First-principles data

## BaPdIO6 [C2, monoclinic]
DFT (r2SCAN) results
net magnetic moment: 0.00 μB/formula unit

## FeCoIr2 [P4/mmm, tetragonal]
r²SCAN+rVV10 results
total magnetic moment: 0.00 μB/formula unit

## Sr2ScTaO6 [I4/m, tetragonal]
hybrid DFT (HSE06) results
magnetic moment per formula unit: 0.00 μB

## MnIrTe4 [P-3m1, trigonal]
DFT (r2SCAN) results
magnetic moment: 0.00 μB/formula unit

## Sc5NiSi2 [Ima2, orthorhombic]
DFT (r2SCAN) results
net magnetic moment: 0.57 μB/formula unit

## PdTe (palladium monotelluride) [P4_2/mmc, tetragonal]
DFT (r2SCAN) results
total spin moment per formula unit: 0.00 μB

## AgAl2PSeS [Cmc2_1, orthorhombic]
hybrid DFT (HSE06) results
total magnetic moment: 0.00 μB/formula unit

## KRe2N5 [R-3m, rhombohedral]
r²SCAN+rVV10 results
net magnetic moment: 0.00 μB per formula unit

## VZrS3Te [P3m1]
HSE06+D3(BJ) results
remark: another spin order may be lower
net moment: 1.64 μB per formula unit

## CdNi2O4 [I4_1/amd, tetragonal]
PBE+U results
total magnetic moment: 2.00 μB/formula unit

## Co4PtAl3 [P4mm, tetragonal]
hybrid DFT (HSE06) results
remark: another spin order may be lower
total magnetic moment: 6.24 μB/formula unit

## Li5Lu5Mg2O12 [Pmma, orthorhombic]
r²SCANh results
total spin moment: 0.00 μB per formula unit